DFT results

compound & symmetry & system & experimental value & method & remark & result \\
\hline
Cu$_{2}$MnPt & P4/mmm, No. 123 & at 10 GPa & - & DFT-LDA & - & N(E) within ~0.2 eV of E$_{F}$ 0.509 states/eV per atom; average Fermi velocity 4.030 10⁵ m/s; spin polarisation near the Fermi level -36.13 %; maximum site-projected spin moment 3.578 μ_B; orbital magnetic moment μ$_{L}$ of the most magnetic species 0.021 μ_B \\
In$_{2}$Sb$_{4}$SnZn & I$\bar{4}$2m, No. 121 & - & - & Boltzmann equation in r²SCAN & - & off-diagonal fraction κ$_{OD}$/κ$_{L}$ at room temperature (BTE, r2SCAN) 0.79 %; mean relative phonon linewidth at room temperature (BTE, r2SCAN) 0.91 % \\
Rh$_{2}$YZn$_{3}$ & Cmcm, No. 63 & - & - & r2SCAN meta-GGA & - & free-carrier plasma energy without interband screening 4.25 eV; minimum principal-axis bare plasma energy ħω_p,min 3.01 eV; energy of the lowest-lying plasmon 12.96 eV; localised surface plasmon Q factor (−ε$_{1}$/ε$_{2}$) for 633 nm light 0.28; solar absorptance α$_{s}$ (opaque) 40 %; T$_{vis}$ of a 10 nm film 30 % \\
InNa$_{5}$O$_{4}$(010) & Pmmn, No. 59 & 3.8 Å film & - & DFT (PBEsol) & - & surface IP 3.55 eV \\
CsCl-type LuRh & - & - & - & r2SCAN meta-GGA & - & electronic DOS at the Fermi energy 0.32 per eV per atom \\
Mo$_{0.75}$W$_{0.25}$S$_{2}$/ZrS$_{2}$ heterobilayer & - & - & - & r²SCAN+rVV10 with HSE06 band edges & - & conduction band offset ΔE$_{c}$ (positive if lower in the bottom layer) 0.868 eV \\
InK$_{3}$P$_{2}$ & Ibam, No. 72 & - & density = 2.58 g/cm³ (orthorhombic, X-ray density) & r²SCAN+rVV10 & - & E$_{hull}$ 0.0 meV per atom; atomization energy per atom 2.61 eV atom⁻¹; mass density 2.64 g/cm³ \\
CrH$_{8}$Mg$_{3}$ & P2$_{1}$2$_{1}$2$_{1}$, No. 19 & - & - & r2SCAN meta-GGA & - & avg. Bader charge (Mg) 1.67 e; avg. Bader charge (Cr) 0.59 e; avg. Bader charge (H) -0.70 e \\
Pt$_{3}$S$_{2}$Se$_{4}$ & P3m1, No. 156 & - & - & optB88-vdW & - & wavenumber of the lowest-lying optical phonon at the Brillouin zone centre (negative if imaginary) 24.80 cm-1 \\
LiHSe (lithium hydrogen selenide) & Ama2, No. 40 & - & - & DFT-LDA & - & wavenumber of the lowest-lying optical phonon at the Brillouin zone centre (negative if imaginary) 75.07 cm-1; mean high-frequency relative permittivity 3.898; zero-frequency electronic refractive index (directional average) 1.974 \\
Cu$_{2}$F$_{4}$Li & P2$_{1}$/m, No. 11 & - & - & r2SCAN meta-GGA & - & net magnetization 0.00 μB/atom \\
AuRhV$_{3}$ & I4mm, No. 107 & - & - & DFT (PBEsol) & - & N(E) within ~0.4 eV of E$_{F}$ 0.902 states/eV per atom \\
EuNa$_{3}$Nb$_{2}$O$_{12}$Ti$_{2}$ & P1, No. 1 & - & - & r2SCAN meta-GGA & - & magnetic polarization J 0.30 T \\
Sc4AuAsSe2 & P2/m & - & - & r2SCAN meta-GGA & - & bulk resistivity times mean free path along the axis where the product is largest 23.9 ×10⁻¹⁶ Ω m² \\
Cl$_{6}$In$_{2}$TlTm & R$\bar{3}$, No. 148 & - & - & r²SCAN+rVV10 & - & ΔH$_{f}$ -1.71 eV atom⁻¹ \\
Cl$_{3}$CuF$_{3}$LiSr & P1, No. 1 & - & - & r²SCAN+D4 & not the ground state & average volume per atom 17.2 Å3/atom \\
Ag$_{2}$Au$_{3}$O$_{10}$Sc$_{5}$ & Cmcm, No. 63 & point defect N$_{\mathrm{O}}$ & - & r²SCAN, against HSE06's band edges & - & ionisation energy of the defect's deepest level with respect to the closer band edge 0.72 eV; depth of the impurity acceptor level above the top of the valence band 0.72 eV \\
ScTi2Ir2 & Cmcm & - & - & r2SCAN meta-GGA & - & ΔH$_{f}$ -0.82 eV atom⁻¹ \\
Ag$_{3}$VO$_{4}$ (silver orthovanadate) & P2$_{1}$2$_{1}$2, No. 18 & - & - & r2SCAN meta-GGA & - & ΔH$_{f}$ -1.22 eV atom⁻¹ \\
C$_{8}$H$_{10}$Br$_{2}$Cl$_{4}$N$_{6}$O$_{2}$Pd & P$\bar{1}$, No. 2 & - & - & r²SCAN+rVV10 & - & electron effective mass along an axis tilted 25 degrees from [1$\bar{1}$$\bar{1}$] 28 m₀; electron effective mass along an axis tilted 19 degrees from [110] 45 m₀ \\
AuC$_{2}$GeTi$_{4}$ & P$\bar{6}$m2, No. 187 & - & - & r2SCAN meta-GGA & - & reflectance (λ = 450 nm) 45 %; reflectance (λ = 550 nm) 52 %; reflectance (λ = 633 nm) 46 %; reflectance (λ = 650 nm) 47 % \\
cubic rubidium lead fluoride & - & holes & - & HSE06 + spin-orbit coupling & - & Seebeck coefficient (1e+18 cm⁻³ doping, 900 K) 498 uV/K; Seebeck coefficient (1e+19 cm⁻³ doping, 900 K) 303 uV/K; Seebeck coefficient (1e+20 cm⁻³ doping, 900 K) 131 uV/K \\
C$_{3}$SiV$_{6}$ & P2$_{1}$/m, No. 11 & - & - & r2SCAN meta-GGA & - & average volume per atom 10.8 Å3/atom \\
BCsSe$_{2}$ & C2/c, No. 15 & - & - & r²SCAN+rVV10 & - & effective electron mass at 8° to the ab-plane normal 0.46 m₀; electron effective mass at 8° from the a axis 0.57 m₀; effective electron mass in the b direction 3.2 m₀ \\